DFT results

Compound & Space group & System & Theory & Result \\
\hline
GaInSSe & Cm & sheet, 1 layer & r2SCAN+D3(BJ) & cleavage energy Ecl 0.34 J m-2 \\
Cr₂AgTe₄ & Fd3̄m & - & r2SCAN+rVV10 & Ag-projected mean phonon frequency 100 1/cm; Cr-projected mean phonon frequency 199 1/cm; Te-projected mean phonon frequency 111 1/cm \\
pyrite-type magnesium peroxide & - & C atom occupying an O lattice site (CO), in equilibrium with the phases into which the crystal would decompose & r2SCAN with HSE06 band edges & formation energy for EF in the middle of the band gap 3.95 eV \\
R-3m RbTmS2(10-14) on P4mm BaTiO3(210) & - & - & r2SCAN+rVV10 & W_sep 1.50 J m-2; shortest distance across the interface 2.21 Å; interface dipole Δ -0.0519 eV \\
Ca₂NI & P6₃/mmc & neutral Ca monovacancy (VCa), 32-atom cell, from the pure elements & r2SCAN+D3(BJ) & E_f 5.33 eV \\
AgMgZnF5 & C2/c & - & r2SCAN & volume 13.2 Å3/atom \\
(010)-oriented K₂HOBr surface & P2₁/m & 6.3 Å film & HISS & calculated bandgap energy 5.04 eV \\
Sr₀.₅Ca₀.₅SnO₃/Sr₀.₅Pb₀.₅ZrO₃ heterojunction grown on LaScO₃(001) & - & - & a dielectric-dependent hybrid with spin–orbit coupling & Ev(Sr₀.₅Ca₀.₅SnO₃) - Ev(Sr₀.₅Pb₀.₅ZrO₃) -1.576 eV; calculated Eg(Sr₀.₅Ca₀.₅SnO₃) 4.413 eV; calculated Eg(Sr₀.₅Pb₀.₅ZrO₃) 4.166 eV \\
ScNi₂ErO₅ & P1̄ & - & r2SCAN+U & heat of formation -2.74 eV/atom \\
Ta₂MnS₅ & Cmcm & - & r2SCAN+rVV10 & principal component of the electric field gradient at the manganese site -6.59 ×10²¹ V/m²; electric field gradient asymmetry η at the manganese nucleus 0.16; Mn NQCC (absolute value) 52.6 MHz; position of the highest-frequency peak in the manganese NQR spectrum 15.7 MHz; principal component of the electric field gradient at the tantalum site -8.29 ×10²¹ V/m²; electric field gradient asymmetry η at the tantalum nucleus 0.46 \\
Pb₀.₉₃₃Hg₀.₀₆₇Te & Fm3̄m & random alloy & HSE06 & calculated bandgap energy 0.74 eV \\
Hg₂Li₂PSb & R3m & -1.5% uniaxial strain along [1-100], other dimensions held & PBEsol & wavenumber of the lowest-lying optical phonon at the Brillouin zone centre (negative if imaginary) 28.63 1/cm \\